Simulation summary

## ZnCoSr2O2Se2 (space group P3m1)
HISS results
remark: not the ground state
volume of the unit cell: 164.4 Å³
number of atoms in the cell: 8